Simulation summary

| formula | symmetry | functional | magnetization M [Bohr magnetons per atom] |
|---|---|---|---|
| NbOIBr | #5 | r2SCAN+rVV10 | 0.00 |
| LaPtSn | #189 | r2SCAN meta-GGA | 0.00 |